First-principles data

Pd10ZnCuBi2 (I4/mmm) | PET-OMat-S (machine-learned potential) | cell volume (28 atoms) 488.1 Å³ | volume per atom 17.43 Å³
Ti2CoPtSi2 (R3m) | SevenNet-0 (machine-learned potential) (remark: doubtful: it relaxed to a cell whose proportions differ from the given one's by over 8%) | cell volume (hexagonal axes, 18 atoms) 283.1 Å³ | volume per atom 15.73 Å³
ScInAl2N4 (Cm) | GGA-PBEsol | cell volume 162.7 Å³ | number of formula units Z 2
V4Pd2AlBi (Cm) | PET-OMat-S (machine-learned potential) | cell volume 251.3 Å³ | number of atoms in the cell 16
In3GaV4O16 (C2) | PET-OMat-S (machine-learned potential) | cell volume 536.2 Å³ | number of formula units Z 2 | volume per atom 11.17 Å³
NiAlAsSe (R3m) | PET-OMat-S (machine-learned potential) | cell volume (hexagonal axes, Z = 3) 252.2 Å³
TiMo5 (P2/m) | MACE-MPA-0 (machine-learned potential) | cell volume 94.57 Å³ | number of formula units Z 1
Ca2GdO3 (P-3m1) | r²SCAN | cell volume 83.88 Å³ | number of atoms in the cell 6 | volume per atom 13.98 Å³